First-principles data

| Crystal | Symmetry | Functional | Result |
|---|---|---|---|
| Sc2InAl | Fm-3m | PET-OMat, harmonic, on a structure that the potential relaxed and DFT didn't | ω_upper/ω_lower of the lowest phonon gap (MLIP, 1 if none) 1.06; vibrational zero-point energy calculated with a machine learning force field 31.0 meV per atom; harmonic lattice entropy at 298 K from ML force field phonons 138.0 J/(mol K) |
| MgCdSe2 | R-3m | PET-OMAD-S (machine-learned potential) | lowest zone-centre optic mode frequency (negative when imaginary) 72.78 1/cm; linear CTE α_avg (300 K) 17.64 10⁻⁶/K; linear thermal expansivity normal to the c-axis at room temperature 12.81 10⁻⁶/K; linear thermal expansion coefficient parallel to the c axis at room temperature 27.31 10⁻⁶/K; mean Gruneisen parameter ⟨γ⟩ (300 K) 1.859; heat capacity Cp at room temperature 99.16 J/(mol K) |